{"compound": "AsLaRh", "space_group": "I4_1md, #109", "method": "r2SCAN", "mean phonon frequency (La) [cm-1]": 91, "mean phonon frequency (Rh) [cm-1]": 119, "mean phonon frequency (As) [cm-1]": 165}
{"compound": "FGdNaO12P3Sr3", "space_group": "P-3, #147", "method": "r2SCAN", "mean phonon frequency (Na) [cm-1]": 169, "mean phonon frequency (Sr) [cm-1]": 140, "mean phonon frequency (Gd) [cm-1]": 134, "mean phonon frequency (P) [cm-1]": 646, "mean phonon frequency (O) [cm-1]": 490, "mean phonon frequency (F) [cm-1]": 240}
{"compound": "BSc3Sn", "space_group": "Pm-3m, #221", "method": "r2SCAN", "mean phonon frequency (Sc) [cm-1]": 203, "mean phonon frequency (Sn) [cm-1]": 100, "mean phonon frequency (B) [cm-1]": 520}
{"compound": "BiNiTm", "space_group": "F-43m, #216", "method": "r2SCAN", "mean phonon frequency [cm-1]": 124, "Debye temperature of the mean phonon frequency [K]": 238, "widest phonon gap [cm-1]": 9, "zero point energy [meV/atom]": 23.1, "isochoric specific heat at 298 K [J/(g K)]": 0.166}
{"compound": "ScTe2Tl", "space_group": "R-3m, #166", "method": "r2SCAN+rVV10", "mean phonon frequency [cm-1]": 101, "Debye temperature of the mean phonon frequency [K]": 193, "widest phonon gap [cm-1]": 31, "zero point energy [meV/atom]": 18.7, "isochoric specific heat at 298 K [J/(g K)]": 0.193}
{"compound": "LiGaSe2", "space_group": "Pna21", "method": "r2SCAN", "mean phonon frequency (Li) [cm-1]": 319, "mean phonon frequency (Ga) [cm-1]": 177, "mean phonon frequency (Se) [cm-1]": 142}
{"compound": "CaH4MgNi", "space_group": "P2_13, #198", "method": "r2SCAN", "mean phonon frequency (Ca) [cm-1]": 149, "mean phonon frequency (Mg) [cm-1]": 253, "mean phonon frequency (Ni) [cm-1]": 192, "mean phonon frequency (H) [cm-1]": 989}
{"compound": "Si64Zr", "space_group": "P-43m, #215", "method": "r2SCAN", "mean phonon frequency (Zr) [cm-1]": 202, "mean phonon frequency (Si) [cm-1]": 327}
{"compound": "MgSrTe2", "space_group": "Pnma, #62", "method": "r2SCAN+rVV10", "mean phonon frequency (Sr) [cm-1]": 105, "mean phonon frequency (Mg) [cm-1]": 206, "mean phonon frequency (Te) [cm-1]": 88}
{"compound": "AsKMg", "space_group": "P4/nmm, #129", "method": "r2SCAN+rVV10", "mean phonon frequency (K) [cm-1]": 112, "mean phonon frequency (Mg) [cm-1]": 238, "mean phonon frequency (As) [cm-1]": 136}
{"compound": "α-Ta2C", "space_group": "P-3m1", "method": "r2SCAN", "mean phonon frequency (Ta) [cm-1]": 160, "mean phonon frequency (C) [cm-1]": 642}
{"compound": "CaGa2O4", "space_group": "Fd-3m, #227", "method": "r2SCAN", "mean phonon frequency (Ca) [cm-1]": 268, "mean phonon frequency (Ga) [cm-1]": 219, "mean phonon frequency (O) [cm-1]": 432}
{"compound": "MnO4Sn", "space_group": "Cmmm, #65", "method": "r2SCAN+U", "mean phonon frequency (Mn) [cm-1]": 329, "mean phonon frequency (Sn) [cm-1]": 214, "mean phonon frequency (O) [cm-1]": 475}
{"compound": "As2HgO6", "space_group": "P-31m, #162", "method": "r2SCAN", "mean phonon frequency (Hg) [cm-1]": 82, "mean phonon frequency (As) [cm-1]": 312, "mean phonon frequency (O) [cm-1]": 501}
{"compound": "andalusite (Al2O5Si)", "method": "r2SCAN", "mean phonon frequency (Al) [cm-1]": 433, "mean phonon frequency (Si) [cm-1]": 601, "mean phonon frequency (O) [cm-1]": 548}
{"compound": "MoSi2-type Al2Fe", "method": "r2SCAN", "mean phonon frequency [cm-1]": 292, "Debye temperature of the mean phonon frequency [K]": 560, "widest phonon gap [cm-1]": 0, "zero point energy [meV/atom]": 54.3, "isochoric specific heat at 298 K [J/(g K)]": 0.573}
{"compound": "Se4Ti11", "space_group": "C2/m, #12", "method": "r2SCAN", "mean phonon frequency (Ti) [cm-1]": 210, "mean phonon frequency (Se) [cm-1]": 187}
{"compound": "ordered Ba0.8Sr0.2F2", "space_group": "I4/m, #87", "method": "r2SCAN", "mean phonon frequency (Ba) [cm-1]": 110, "mean phonon frequency (Sr) [cm-1]": 136, "mean phonon frequency (F) [cm-1]": 223}
{"compound": "In2O(PO4)", "space_group": "P-1", "method": "r2SCAN", "mean phonon frequency (In) [cm-1]": 152, "mean phonon frequency (P) [cm-1]": 639, "mean phonon frequency (O) [cm-1]": 492}
{"compound": "FeNb2PtSn2", "space_group": "I-42d, #122", "method": "r2SCAN", "mean phonon frequency (Nb) [cm-1]": 187, "mean phonon frequency (Fe) [cm-1]": 241, "mean phonon frequency (Pt) [cm-1]": 134, "mean phonon frequency (Sn) [cm-1]": 158}
{"compound": "CaGe2Ni", "space_group": "Cmcm, #63", "method": "r2SCAN", "mean phonon frequency (Ca) [cm-1]": 170, "mean phonon frequency (Ni) [cm-1]": 183, "mean phonon frequency (Ge) [cm-1]": 156}
{"compound": "Ba3Al(BO3)3", "space_group": "R-3", "method": "r2SCAN", "mean phonon frequency (Ba) [cm-1]": 110, "mean phonon frequency (Al) [cm-1]": 384, "mean phonon frequency (B) [cm-1]": 889, "mean phonon frequency (O) [cm-1]": 476}
{"compound": "AgAs3Sn2", "space_group": "Cc, #9", "method": "r2SCAN+rVV10", "mean phonon frequency [cm-1]": 140, "Debye temperature of the mean phonon frequency [K]": 268, "widest phonon gap [cm-1]": 28, "zero point energy [meV/atom]": 26.0, "isochoric specific heat at 298 K [J/(g K)]": 0.250}
{"compound": "NiAs-type CuSn", "method": "r2SCAN", "mean phonon frequency (Cu) [cm-1]": 150, "mean phonon frequency (Sn) [cm-1]": 107}
{"compound": "Co3V2O8", "space_group": "Cmc21", "method": "r2SCAN+U", "mean phonon frequency (Co) [cm-1]": 202, "mean phonon frequency (V) [cm-1]": 408, "mean phonon frequency (O) [cm-1]": 438}
{"compound": "kiddcreekite (Cu6S8SnW)", "method": "r2SCAN", "mean phonon frequency (Cu) [cm-1]": 129, "mean phonon frequency (Sn) [cm-1]": 143, "mean phonon frequency (W) [cm-1]": 165, "mean phonon frequency (S) [cm-1]": 276}
{"compound": "MoO6Sr3", "space_group": "R-3, #148", "method": "r2SCAN", "mean phonon frequency (Sr) [cm-1]": 148, "mean phonon frequency (Mo) [cm-1]": 257, "mean phonon frequency (O) [cm-1]": 396}
{"compound": "CN2Ni", "space_group": "P6_3/mmc, #194", "method": "r2SCAN", "mean phonon frequency (Ni) [cm-1]": 207, "mean phonon frequency (C) [cm-1]": 862, "mean phonon frequency (N) [cm-1]": 601}
{"compound": "As2F12Mn", "space_group": "P-1, #2", "method": "r2SCAN+U+rVV10", "mean phonon frequency (Mn) [cm-1]": 191, "mean phonon frequency (As) [cm-1]": 346, "mean phonon frequency (F) [cm-1]": 354}
{"compound": "ilmenite-type O3TiZn", "space_group": "R-3, #148", "method": "r2SCAN", "mean phonon frequency (Zn) [cm-1]": 167, "mean phonon frequency (Ti) [cm-1]": 322, "mean phonon frequency (O) [cm-1]": 439}
{"compound": "K3PS4", "space_group": "Pnma, #62", "method": "r2SCAN+rVV10", "mean phonon frequency (K) [cm-1]": 111, "mean phonon frequency (P) [cm-1]": 410, "mean phonon frequency (S) [cm-1]": 222}
{"compound": "TlSCN", "space_group": "Pbcm", "method": "r2SCAN", "mean phonon frequency (Tl) [cm-1]": 37, "mean phonon frequency (C) [cm-1]": 731, "mean phonon frequency (N) [cm-1]": 489, "mean phonon frequency (S) [cm-1]": 214}